Task: estimate the DFT (r2SCAN) result for orthorhombic Lu2OsB6 (lutetium osmium boride) (Pbam, No. 55).
Answer: orbital-resolved DOS at E_F for Lu 5d (eV⁻¹ per Lu atom) 0.15, orbital-resolved DOS at E_F for Lu 4f (eV⁻¹ per Lu atom) 0.003, orbital-resolved DOS at E_F for Os 5d (eV⁻¹ per Os atom) 0.12 and orbital-resolved DOS at E_F for B 2p (eV⁻¹ per B atom) 0.032

Q: What does DFT (r2SCAN) give for tetragonal Ti-Mn-Co compound Ti3MnCo2 (P4/mmm, No. 123)?
A: The orbital-resolved DOS at E_F for Ti 3d (eV⁻¹ per Ti atom) is 0.43, the orbital-resolved DOS at E_F for Mn 3d (eV⁻¹ per Mn atom) is 0.34 and the orbital-resolved DOS at E_F for Co 3d (eV⁻¹ per Co atom) is 0.21.

Task: estimate the DFT (r2SCAN) result for tetragonal Ca-Pd-Ga compound CaPdGa5 (P4/mmm, No. 123).
Answer: orbital-resolved DOS at E_F for Ca 3d (eV⁻¹ per Ca atom) 0.24, orbital-resolved DOS at E_F for Pd 4d (eV⁻¹ per Pd atom) 0.16, orbital-resolved DOS at E_F for Ga 4s (eV⁻¹ per Ga atom) 0.072 and orbital-resolved DOS at E_F for Ga 4p (eV⁻¹ per Ga atom) 0.25

Task: estimate the DFT (r2SCAN) result for Ce5PrN6 (C2/m).
Answer: orbital-resolved DOS at E_F for Ce 5d (eV⁻¹ per Ce atom) 0.28, orbital-resolved DOS at E_F for Ce 4f (eV⁻¹ per Ce atom) 1.70, orbital-resolved DOS at E_F for Pr 5d (eV⁻¹ per Pr atom) 0.38 and orbital-resolved DOS at E_F for N 2p (eV⁻¹ per N atom) 0.032

Q: What does DFT (r2SCAN) give for ThCd2Pb (P4/mmm)?
A: The orbital-resolved DOS at E_F for Th 6d (eV⁻¹ per Th atom) is 0.78, the orbital-resolved DOS at E_F for Th 5f (eV⁻¹ per Th atom) is 0.34, the orbital-resolved DOS at E_F for Cd 4d (eV⁻¹ per Cd atom) is 0.008, the orbital-resolved DOS at E_F for Pb 6s (eV⁻¹ per Pb atom) is 0.020 and the orbital-resolved DOS at E_F for Pb 6p (eV⁻¹ per Pb atom) is 0.28.

Task: estimate the DFT (r2SCAN) result for monoclinic Cu-Ga-Al compound Cu8GaAl2 (C2/m, No. 12).
Answer: orbital-resolved DOS at E_F for Cu 3d (eV⁻¹ per Cu atom) 0.091, orbital-resolved DOS at E_F for Ga 4s (eV⁻¹ per Ga atom) 0.067, orbital-resolved DOS at E_F for Ga 4p (eV⁻¹ per Ga atom) 0.50 and orbital-resolved DOS at E_F for Al 3p (eV⁻¹ per Al atom) 0.36

Q: What does r²SCAN+rVV10 give for rhombohedral Ac-Rh compound Ac2Rh (R-3m, No. 166)?
A: The orbital-resolved DOS at E_F for Ac 6d (eV⁻¹ per Ac atom) is 0.81, the orbital-resolved DOS at E_F for Ac 5f (eV⁻¹ per Ac atom) is 0.11 and the orbital-resolved DOS at E_F for Rh 4d (eV⁻¹ per Rh atom) is 0.096.

Q: What does DFT (r2SCAN) give for tetragonal Ru-Ag-Ga compound Ru4AgGa5 (P4/mmm, No. 123)?
A: The orbital-resolved DOS at E_F for Ru 4d (eV⁻¹ per Ru atom) is 1.23, the orbital-resolved DOS at E_F for Ag 4d (eV⁻¹ per Ag atom) is 0.060, the orbital-resolved DOS at E_F for Ga 4s (eV⁻¹ per Ga atom) is 0.055 and the orbital-resolved DOS at E_F for Ga 4p (eV⁻¹ per Ga atom) is 0.15.

Q: What does DFT (r2SCAN) give for LaYGa4 (I-4m2)?
A: The orbital-resolved DOS at E_F for La 5d (eV⁻¹ per La atom) is 0.87, the orbital-resolved DOS at E_F for La 4f (eV⁻¹ per La atom) is 0.073, the orbital-resolved DOS at E_F for Y 4d (eV⁻¹ per Y atom) is 0.83, the orbital-resolved DOS at E_F for Ga 4s (eV⁻¹ per Ga atom) is 0.013 and the orbital-resolved DOS at E_F for Ga 4p (eV⁻¹ per Ga atom) is 0.28.

Q: What does DFT (r2SCAN) give for orthorhombic Ba-Ag-Au compound BaAgAu10 (Pmmm, No. 47)?
A: The orbital-resolved DOS at E_F for Ba 5d (eV⁻¹ per Ba atom) is 0.33, the orbital-resolved DOS at E_F for Ag 4d (eV⁻¹ per Ag atom) is 0.013 and the orbital-resolved DOS at E_F for Au 5d (eV⁻¹ per Au atom) is 0.068.

Task: estimate the DFT (r2SCAN) result for rhombohedral SrPtGe2 (strontium platinum germanide) (R-3m, No. 166).
Answer: orbital-resolved DOS at E_F for Sr 4d (eV⁻¹ per Sr atom) 0.29, orbital-resolved DOS at E_F for Pt 5d (eV⁻¹ per Pt atom) 0.16, orbital-resolved DOS at E_F for Ge 4s (eV⁻¹ per Ge atom) 0.036 and orbital-resolved DOS at E_F for Ge 4p (eV⁻¹ per Ge atom) 0.30

Q: What does DFT (r2SCAN) give for tetragonal EuNi2Si2 (europium nickel silicide) (I4/mmm, No. 139)?
A: The orbital-resolved DOS at E_F for Eu 5d (eV⁻¹ per Eu atom) is 0.59, the orbital-resolved DOS at E_F for Eu 4f (eV⁻¹ per Eu atom) is 1.29, the orbital-resolved DOS at E_F for Ni 3d (eV⁻¹ per Ni atom) is 0.72 and the orbital-resolved DOS at E_F for Si 3p (eV⁻¹ per Si atom) is 0.39.

Q: What does DFT (r2SCAN) give for tetragonal Sc-Ga-Al compound ScGa6Al (P4/mmm, No. 123)?
A: The orbital-resolved DOS at E_F for Sc 3d (eV⁻¹ per Sc atom) is 0.75, the orbital-resolved DOS at E_F for Ga 4s (eV⁻¹ per Ga atom) is 0.091, the orbital-resolved DOS at E_F for Ga 4p (eV⁻¹ per Ga atom) is 0.23 and the orbital-resolved DOS at E_F for Al 3p (eV⁻¹ per Al atom) is 0.15.

Q: What does DFT (r2SCAN) give for monoclinic Gd2Co3Ge5 (gadolinium cobalt germanide) (C2/c, No. 15)?
A: The orbital-resolved DOS at E_F for Gd 5d (eV⁻¹ per Gd atom) is 0.31, the orbital-resolved DOS at E_F for Gd 4f (eV⁻¹ per Gd atom) is 0.026, the orbital-resolved DOS at E_F for Co 3d (eV⁻¹ per Co atom) is 0.52, the orbital-resolved DOS at E_F for Ge 4s (eV⁻¹ per Ge atom) is 0.015 and the orbital-resolved DOS at E_F for Ge 4p (eV⁻¹ per Ge atom) is 0.15.

Task: estimate the r²SCAN+rVV10 result for monoclinic Ba6Sb2AsSe (P2_1/c, No. 14).
Answer: orbital-resolved DOS at E_F for Ba 5d (eV⁻¹ per Ba atom) 0.39, orbital-resolved DOS at E_F for Sb 5s (eV⁻¹ per Sb atom) 0.010, orbital-resolved DOS at E_F for Sb 5p (eV⁻¹ per Sb atom) 0.078, orbital-resolved DOS at E_F for As 4s (eV⁻¹ per As atom) 0.008, orbital-resolved DOS at E_F for As 4p (eV⁻¹ per As atom) 0.065 and orbital-resolved DOS at E_F for Se 4p (eV⁻¹ per Se atom) 0.035

Q: What does DFT (r2SCAN) give for A15 niobium-tin (Pm-3n, No. 223)?
A: The orbital-resolved DOS at E_F for Nb 4d (eV⁻¹ per Nb atom) is 1.56, the orbital-resolved DOS at E_F for Sn 5s (eV⁻¹ per Sn atom) is 0.034 and the orbital-resolved DOS at E_F for Sn 5p (eV⁻¹ per Sn atom) is 0.36.

Task: estimate the DFT (r2SCAN) result for orthorhombic Ca-Mg-Ag compound Ca12MgAg5 (Immm, No. 71).
Answer: orbital-resolved DOS at E_F for Ca 3d (eV⁻¹ per Ca atom) 0.71 and orbital-resolved DOS at E_F for Ag 4d (eV⁻¹ per Ag atom) 0.025

Q: What does DFT (r2SCAN) give for YRhGe3 (P2/m)?
A: The orbital-resolved DOS at E_F for Y 4d (eV⁻¹ per Y atom) is 0.60, the orbital-resolved DOS at E_F for Rh 4d (eV⁻¹ per Rh atom) is 0.51, the orbital-resolved DOS at E_F for Ge 4s (eV⁻¹ per Ge atom) is 0.027 and the orbital-resolved DOS at E_F for Ge 4p (eV⁻¹ per Ge atom) is 0.28.

Q: What does DFT (r2SCAN) give for orthorhombic Zr-Ni-Cu compound Zr3NiCu2 (Cmmm, No. 65)?
A: The orbital-resolved DOS at E_F for Zr 4d (eV⁻¹ per Zr atom) is 1.15, the orbital-resolved DOS at E_F for Ni 3d (eV⁻¹ per Ni atom) is 0.61 and the orbital-resolved DOS at E_F for Cu 3d (eV⁻¹ per Cu atom) is 0.18.

Q: What does DFT (r2SCAN) give for tetragonal La2NiPdN (lanthanum nickel palladium nitride) (P4/mmm, No. 123)?
A: The orbital-resolved DOS at E_F for La 5d (eV⁻¹ per La atom) is 0.67, the orbital-resolved DOS at E_F for La 4f (eV⁻¹ per La atom) is 0.090, the orbital-resolved DOS at E_F for Ni 3d (eV⁻¹ per Ni atom) is 0.79, the orbital-resolved DOS at E_F for Pd 4d (eV⁻¹ per Pd atom) is 0.11 and the orbital-resolved DOS at E_F for N 2p (eV⁻¹ per N atom) is 0.24.

Q: What does DFT (r2SCAN) give for monoclinic La3Nb8O24 (lanthanum niobium oxide) (C2/m, No. 12)?
A: The orbital-resolved DOS at E_F for La 5d (eV⁻¹ per La atom) is 0.012, the orbital-resolved DOS at E_F for La 4f (eV⁻¹ per La atom) is 0.014, the orbital-resolved DOS at E_F for Nb 4d (eV⁻¹ per Nb atom) is 0.30 and the orbital-resolved DOS at E_F for O 2p (eV⁻¹ per O atom) is 0.011.

Q: What does r²SCAN+rVV10 give for La4SbAs2Se (P2/m)?
A: The orbital-resolved DOS at E_F for Se 4p (eV⁻¹ per Se atom) is 0.042.

Task: estimate the DFT (r2SCAN) result for hexagonal Mg2Co3Si (magnesium cobalt silicide) (P6_3/mmc, No. 194).
Answer: orbital-resolved DOS at E_F for Co 3d (eV⁻¹ per Co atom) 1.00 and orbital-resolved DOS at E_F for Si 3p (eV⁻¹ per Si atom) 0.34

Task: estimate the DFT (r2SCAN) result for trigonal In2Hf8C3N3 (P-3m1, No. 164).
Answer: orbital-resolved DOS at E_F for Hf 5d (eV⁻¹ per Hf atom) 0.35, orbital-resolved DOS at E_F for In 5s (eV⁻¹ per In atom) 0.021, orbital-resolved DOS at E_F for In 5p (eV⁻¹ per In atom) 0.14, orbital-resolved DOS at E_F for C 2p (eV⁻¹ per C atom) 0.036 and orbital-resolved DOS at E_F for N 2p (eV⁻¹ per N atom) 0.050